rev-vdW-DF2 predicts that SnSSe in P-3m1 has a unit-cell volume of 146.5 Å³ and a number of atoms in the cell of 6.